First-principles data

r²SCAN with spin–orbit coupling predicts that TlAgS [#62] (remark: The undoped crystal's own electrons and holes change the coefficient by 10 μV/K or more up to 10¹⁸ per cm³ at 600 K and up to 10¹⁹ at 900 K, and the second set's often at heavier doping and lower temperature too. Those values, of which some even have their sign reversed, hang on the gap, and on giving electrons and holes the same relaxation time. r2SCAN usually makes a gap too narrow. HSE06 gives these bands a gap of 0.98 eV) has a undoped Seebeck coefficient (c, 600 K) of 45 μV/K and a undoped Seebeck coefficient (c, 900 K) of 51 μV/K.
r2SCAN predicts that Fe<sub>2</sub>Zn<sub>3</sub> [#139] has a net magnetic moment of 1.0 μB per atom.
r2SCAN gives Ta<sub>2</sub>NbNi [#123] a density of 13.21 g/cm³, a mean distance to the nearest neighbour of 2.742 Å, a lattice constant a of 3.252 Å, a lattice constant c of 6.100 Å and a mean distance from the Nb site to its 14 nearest neighbours of 2.963 Å.
r²SCAN+rVV10 gives Sr<sub>4</sub>AsSe<sub>2</sub>Cl [#139] a mean electron effective mass of 0.40 electron masses.
r²SCAN with spin–orbit coupling predicts that C2H4CdN8O2 [P-1] has a valence spin splitting of 0.00 meV, a valence spin splitting coefficient α of 0.00 eV Å, a conduction spin splitting of 0.00 meV and a conduction spin splitting coefficient α of 0.00 eV Å.
r2SCAN gives anhydrous carnotite (KUVO<sub>6</sub>) an electron density of states mass of 7.9 m_e, an effective density of conduction states at 300 K of 5.5e+20 per cm³, a distance to the next conduction band of 0.00 eV, a hole mass of 5.4 m_e, a hole density of states mass of 6.1 m_e and an effective density of valence states at 300 K of 3.8e+20 per cm³.
r2SCAN gives Y<sub>3</sub>Cu<sub>6</sub>Ga<sub>5</sub> [#71] an interband ε2 (3 eV) of 11 and an interband ε2 (5 eV) of 8.9.
r2SCAN predicts that a neutral Ir vacancy (V<sub>Ir</sub>) in NbRuIr<sub>2</sub> [#123] (32-atom cell) has a density of states within about 0.4 eV of the Fermi level of 0.717 states/eV per atom.
r2SCAN gives amorphous Co83Zr10Ta7 (remark: a learned potential made the glass; some cells are partly ordered) a harmonic heat capacity (500 K) of 0.344 J/(g K) and a harmonic heat capacity (600 K) of 0.346 J/(g K).
HSE06 gives the (110) Ca<sub>2</sub>BiVO<sub>6</sub> surface [#36] (outermost layer O, subsurface CaO, from the bulk band edges) a surface ionization energy of 5.9 eV.
r2SCAN gives SrIr<sub>4</sub>Sn<sub>6</sub> [#121] an electrons per atom (filled shells, Ir 5d) of 8.2, a band centre from the Fermi level (filled shells, Ir 5d) of -3.27 eV, an electrons per atom (filled shells, Sn 5s) of 1.5, a band centre from the Fermi level (filled shells, Sn 5s) of -8.13 eV, an electrons per atom (filled shells, Sn 5p) of 2.6 and a band centre from the Fermi level (filled shells, Sn 5p) of -3.82 eV.
HSE06 predicts that Si on Y's site in amorphous Y2O3 (remark: this method failed its lab check; a learned potential made the glass; the carrier often lies away from the defect) has a standard deviation over sites of the transition level above valence band (+1/0) of 0.10 eV and a standard deviation over sites of the transition level above valence band (0/-1) of 0.48 eV.
r2SCAN predicts that Sc6PtAs2 [P-62m] has an elastic constant (C11) of 154 GPa, an elastic constant (C12) of 57.8 GPa, an elastic constant (C13) of 68.9 GPa, an elastic constant (C33) of 122 GPa and an elastic constant (C44) of 60.8 GPa.
r²SCAN+rVV10 gives Te2SO7 [Pmn21] a hole density of states mass of 2.9 m_e, an effective density of valence states at 300 K of 1.2e+20 per cm³ and a distance to the next valence band of 0.36 eV.
r²SCAN with spin–orbit coupling gives holes in BiAuOS [C2/m] (remark: The undoped crystal's own electrons and holes change the coefficient by 10 μV/K or more up to 10²⁰ per cm³ at 300 K, up to 10²⁰ at 600 K and up to 10²⁰ at 900 K, and the second set's often at heavier doping and lower temperature too. Those values hang on the overlap, and on giving electrons and holes the same relaxation time. r2SCAN can close a real gap. HSE06 gives these bands a gap of 0.03 eV) a Seebeck coefficient at 900 K (doping 1e+18 per cm³) of 46 μV/K, a Seebeck coefficient at 900 K (doping 1e+19 per cm³) of 50 μV/K, a Seebeck coefficient at 900 K (doping 1e+20 per cm³) of 78 μV/K and a Seebeck coefficient at 900 K (doping 1e+21 per cm³) of 65 μV/K.
r²SCAN shifted to the HSE06 gap predicts that ZrPO<sub>4</sub> [#8] has a refractive index at long wavelengths of 1.85, an electronic permittivity of 3.43, a refractive index at 589 nm of 1.89, a birefringence at long wavelengths of 0.149, a birefringence at 589 nm of 0.166 and a Abbe number of 33.
r2SCAN predicts that VNi<sub>5</sub> [#65] has a hydrostatic bulk modulus of 229 GPa.
r²SCAN+rVV10 gives Ge2AsTe6 [C2/c] a nearest neighbours (As–Te) of 2.73 Å, a nearest neighbours (Te–Te) of 2.79 Å and a nearest neighbours (Ge–Te) of 2.82 Å.
BEEF-vdW gives a free-standing 2D crystal of HgIrCl<sub>6</sub> [#5] (1 layer) a spin polarisation near the Fermi level of -82.61 % and a largest spin moment on one atom of 0.571 μB.
rev-vdW-DF2 predicts that Mo<sub>3</sub>S<sub>3</sub>SeTe<sub>2</sub> [#8] has a formation energy of -0.7 eV per atom.
r²SCAN+rVV10 predicts that SiAlO<sub>x</sub>N<sub>y</sub> glass (Si:Al = 73:27, O:N = 27:73) (remark: a learned potential made the glass) has an electronic dielectric constant of 3.75 and a static dielectric constant of 8.83.
a thermal average over PBEsol's bands (fitted to HSE06's, with spin-orbit coupling) predicts that zinc-blende GaP [#216] (carriers: holes) has a holes' conductivity mass on HSE06's bands of 0.490 mₑ.
r2SCAN gives LiMgPd<sub>2</sub>Al<sub>2</sub> [#164] a mean Bader basin volume (Li) of 3.2 Å³, a mean Bader basin volume (Mg) of 5.6 Å³, a mean Bader basin volume (Pd) of 29.0 Å³ and a mean Bader basin volume (Al) of 10.4 Å³.
HISS gives the (100) ordered ZnS<sub>0.4</sub>Se<sub>0.2</sub>Te<sub>0.4</sub> surface [#119] (8.1 Å film) a calculated band gap of 2.7 eV.